crystal	symmetry	system	experiment	method	remark	result
Hf2S3Se	P2_1/m	isolated sheet, 2 layers	-	MGGAC	-	surface ionization energy 6.71 eV
RhIn2	Cmc2_1	-1.5% uniaxial strain along [001]	-	MACE-MPA-0 (machine-learned potential)	-	energy relative to the unstrained cell 0.850 meV/atom; uniaxial stress, positive in tension -0.796 GPa
LiBiS2	R-3m	-	-	DFT-r2SCAN	-	electron density of states mass 0.76 m_e; effective density of conduction states at 300 K 1.7e+19 per cm³; distance to the next conduction band 0.93 eV; hole mass 1.0 m_e; hole density of states mass 1.8 m_e; effective density of valence states at 300 K 6.2e+19 per cm³
dilithium tartrate (C4H4Li2O6)	C222_1	-	-	r²SCAN+rVV10 and r²SCAN	-	largest longitudinal e 0.00 C/m²; largest longitudinal d 1.1 pC/N; largest shear d 10.7 pC/N; size of hydrostatic d 0.0 pC/N; largest longitudinal g 30.9 mV m/N; largest thickness coupling k2 0.0 %
SiGe(110)/SnS(100) heterojunction	-	-	-	r²SCAN+rVV10 with HSE06 band edges	-	valence offset (film less substrate) 0.194 eV; conduction offset (film less substrate) -0.0266 eV
In2AlAs3	I-4m2	-	-	AFQMC on cohesion (with the RPA's size correction)	-	cohesive energy by AFQMC 3.36 eV per atom; share of the cohesive energy that comes from correlation 47 %
Sc3Cu2Ag	P4/mmm	-	-	DFT-r2SCAN	-	unscreened plasma energy of free electrons 5.03 eV; least unscreened plasma energy over polarisations 4.90 eV; lowest plasmon 12.26 eV; plasmonic quality −ε1/ε2 at 633 nm 0.38; sunlight absorbed by an opaque piece 40 %; daylight through a 10 nm film 52 %
Hf2NbGe6	C222	-	-	DFT-r2SCAN	-	permittivity at 633 nm (ε1) 4.9; permittivity at 633 nm (ε2) 29
amorphous Al-P-Si-La-O (cation ratio Al:P:Si:La = 56:24:13:7)	-	-	-	r²SCAN+rVV10	a learned potential made the glass	harmonic heat capacity (100 K) 0.236 J/(g K); harmonic heat capacity (150 K) 0.376 J/(g K); harmonic heat capacity (200 K) 0.496 J/(g K); harmonic heat capacity (250 K) 0.596 J/(g K); harmonic heat capacity (300 K) 0.677 J/(g K); harmonic heat capacity (400 K) 0.795 J/(g K)
Cs3TlCo2F8	P-3m1	-	-	r²SCAN+U	-	net magnetic moment 0.00 μB per atom
Ag13Ga5	Pm	-	-	DFT-r2SCAN	-	plasma frequency 5.58 eV; rms Fermi velocity 9.28 ×10⁵ m/s; resistivity times mean free path 15.5 ×10⁻¹⁶ Ω m²; lowest plasma frequency 5.31 eV; highest plasma frequency 5.74 eV; resistivity times mean free path along best axis 14.6 ×10⁻¹⁶ Ω m²
LiAlI4	I-4	-	-	r²SCAN+rVV10	-	elastic constant (C16) -0.7 GPa
Sr3Ca4Co4Ge(PO4)8	P1	-	-	r²SCAN+U	-	bulk modulus 78 GPa
Co3Au2Ga8	Cmmm	-	-	DFT-r2SCAN	-	largest spin moment within a sphere 0.87 μB
SrPt2Al3	C2/m	-	-	DFT-r2SCAN	-	interband ε2 (3 eV) 6.1; interband ε2 (5 eV) 6.2
NH4Co(HCO2)Cl2	C2/c	-	-	r²SCAN+U+rVV10	-	volume 11.5 Å³ per atom
Mg2HfPd3	P4/mmm	-	-	DFT-r2SCAN	-	states at the Fermi level per eV per atom of its element (Hf 5d) 0.83; states at the Fermi level per eV per atom of its element (Pd 4d) 0.21
amorphous Hf-Sr-Al-O (cation ratio Hf:Sr:Al = 73:22:5)	-	-	-	r²SCAN with HSE06's shift	a learned potential made the glass	calculated Tauc gap 5.576 eV; refractive index at 633 nm 1.972
BiMgO3	R3	-	-	DFT-r2SCAN	-	net magnetic moment 0.00 μB per atom
In6Se7	P21/m	-	-	DFT-HSE06	-	mean electron effective mass 0.28 electron masses
TbSF	P4/nmm	-	-	r²SCAN+SOC	-	undoped Seebeck coefficient (a, 900 K) -396 μV/K; undoped Seebeck coefficient (c, 900 K) -720 μV/K
Hf2ZrPd4Sb4	Pm	recoil-free γ-ray resonance absorption by antimony-121	-	DFT-r2SCAN	-	mean isomer shift against InSb 1.84 mm/s
rock-salt zirconium(IV) carbide	Fm-3m	-	formation enthalpy -45 kcal/mol (298 K)	DFT (LDA)	-	formation energy -0.93 eV per atom
CsKGeSe3	C2/m	-	-	r²SCAN+rVV10	-	nearest neighbours (Ge–Se) 2.29 Å; nearest neighbours (K–Se) 3.25 Å; nearest neighbours (Cs–Se) 3.57 Å